Crystal  Space group  System  Theory  Result  measured
La3YSe6  P21/c  -  r²SCAN+rVV10 shifted to the HSE06 gap  n(589 nm, E ⊥ ab) 2.73; na(589 nm) 2.75; b-axis refractive index at 589 nm 2.84  -
monoclinic Na3La2NpTe6  C2/m  -  r²SCAN+rVV10 shifted to the HSE06 gap  calculated E_onset − Eg 0.25 eV; lowest photon energy with direct absorption coefficient α_dir ≥ 10 μm⁻¹ 2.55 eV; direct-transition absorption coefficient α(589 nm) 1.7 per μm; photovoltaic efficiency limit of a 0.5 μm film from direct optical transitions 19.5 %  -
triclinic FeZrF6  P-1  -  r²SCAN+U  me* (DOS) 11 m0; conduction band effective density of states Nc at 300 K 9.5e+20 cm^-3; energy offset of the next same-spin conduction band 0.02 eV; effective hole mass 33 m0; hole DOS mass mdh 23 m0; hole effective density of states (Nv) at 300 K 2.8e+21 cm^-3  -
hexagonal AlRhO3  P6_3/mmc  electron carriers  HSE06 + SOC  (PF/τ)_max (300 K) 26 ×10¹⁰ W/(m K² s); (PF/τ)_max (600 K) 55 ×10¹⁰ W/(m K² s); (PF/τ)_max (900 K) 67 ×10¹⁰ W/(m K² s)  -
cubic Ga4AsP3  P-43m  -  DFT-HSE06  calculated bandgap 1.94 eV  GaP0.75As0.25 (alloy, F-43m): band gap 2.12 eV (300 K, indirect, single-crystal epitaxial film, optical measurement)
tetragonal MgAg6Zn  P4/mmm  -  DFT-r2SCAN  interband ε2 at 0.5 eV 52; interband ε2 at 0.75 eV 13; interband ε2 at 1 eV 6.0; interband ε2 at 1.25 eV 3.3; interband ε2 at 1.5 eV 2.1; interband ε2 at 2 eV 1.4  -
TiAl2  I41/amd  -  DFT-r2SCAN  DOS at the Fermi level 0.33 per eV per atom  -
Th2CuAuAl6  P4mm  -  DFT-r2SCAN  zz component of the Cu electric-field-gradient tensor in its principal axis system 1.25 ×10²¹ V/m²; EFG asymmetry parameter η at the Cu site 0.00; modulus of the copper nuclear quadrupole coupling e²Qq/h 6.63 MHz; frequency of the uppermost Cu NQR line 3.31 MHz  -